First-principles data

Task: estimate the r2SCAN result for Mo3Mn6InSi2 (space group #71).
Answer: magnetic moment per formula unit 0.00 μB

Task: estimate the r2SCAN result for B6O (space group R-3m).
Answer: magnetic moment per formula unit 0.00 μB